## gallium phosphide, substitutional Si on the Ga site, in the growth that favours it most
r2SCAN with HSE06 band edges results
formation energy (E$_{F}$ = E$_{g}$/2): 0.31 eV

## clinoenstatite (magnesium metasilicate), substitutional Cl on the O site, site 4e at 0.13 0.02 0.74, in the growth that favours it most
r2SCAN with HSE06 band edges results
formation energy (E$_{F}$ = E$_{g}$/2): 2.05 eV

## Sc$_{2}$ZnO$_{4}$ (Fd$\bar{3}$m, #227), substitutional N on the O site, in the growth that favours it most
r2SCAN with HSE06 band edges results
formation energy (E$_{F}$ = E$_{g}$/2): 2.77 eV

## LiNbO3-type ZnSnO3 (R3c), interstitial O, in the growth that favours it most
r2SCAN with HSE06 band edges results
formation energy (E$_{F}$ = E$_{g}$/2): 3.54 eV

## AgCsO (I4/mmm, #139), substitutional Sm on the Ag site, in the growth that favours it most
r2SCAN+rVV10 with HSE06 band edges results
remark: further charges may be stable
formation energy (E$_{F}$ = E$_{g}$/2): 5.05 eV

## LuRbO$_{2}$ (R$\bar{3}$m, #166), substitutional Zr on the Lu site, in the growth that favours it most
r2SCAN with HSE06 band edges results
remark: further charges may be stable
formation energy (E$_{F}$ = E$_{g}$/2): -0.70 eV

## Ag$_{5}$YSr$_{2}$S$_{6}$ (C2/m, #12), S vacancy, site 4i at 0.16 0 0.11, in the growth that favours it most
r2SCAN with HSE06 band edges results
formation energy (E$_{F}$ = E$_{g}$/2): 1.50 eV

## CdZnS2 (Pna21), Zn on Cd's site, in the growth that favours it most
r2SCAN with HSE06 band edges results
formation energy (E$_{F}$ = E$_{g}$/2): 0.10 eV